DFT (r2SCAN) gives Y2SiO4S (Pbcm, #57) an ε∞ of 4.28, a vibrational part of the static dielectric constant of 11.5, a refraction index of 2.07, a birefringence of 0.039, a R (below Eg) of 0.121 and an αe of 13.9 Å³ per formula unit.
DFT (r2SCAN) gives YBiCu2O2Se2 (P4mm, #99) an ε∞ of 9.64, a vibrational part of the static dielectric constant of 30.3, a refraction index of 3.10, a birefringence of 0.217, a R (below Eg) of 0.263 and an αe of 23.8 Å³ per formula unit.
DFT (r2SCAN) gives Sr3CaO4 (Pm-3m) an ε∞ of 3.53, a vibrational part of the static dielectric constant of 35.9, a refraction index of 1.88, a birefringence of 0.000, a R (below Eg) of 0.093 and an αe of 14.3 Å³ per formula unit.
r²SCAN+U and HSE06 gives Ni3FeSe4 (P-43m, #215) an ε∞ of 8.61, a vibrational part of the static dielectric constant of 1.05, a refraction index of 2.93, a birefringence of 0.300, a R (below Eg) of 0.242 and an αe of 30.3 Å³ per formula unit.
hybrid DFT (HSE06) gives Li4Ta3NbO12 (R3, #146) an ε∞ of 4.42, a refraction index of 2.10, a birefringence of 0.011, a R (below Eg) of 0.126 and an αe of 26.8 Å³ per formula unit.
hybrid DFT (HSE06) gives NaGaSiO4 (P63) an ε∞ of 2.50, a refraction index of 1.58, a birefringence of 0.019, a R (below Eg) of 0.051 and an αe of 7.19 Å³ per formula unit.
DFT (r2SCAN) predicts that Ba5Bi2O2 (P4/mmm, #123) has an ε∞ of 8.31, a lowest optical phonon frequency at Γ of 40 1/cm, a maximum zone-center phonon frequency with LO-TO splitting of 351 1/cm, an ω_min of the polar optical modes of 40 1/cm and a birefringence in the static limit of 2.30.
hybrid DFT (HSE06) gives In2SnMoO8 (Cmmm, #65) an ε∞ of 4.88, a refraction index of 2.21, a birefringence of 0.298, a R (below Eg) of 0.142 and an αe of 19.9 Å³ per formula unit.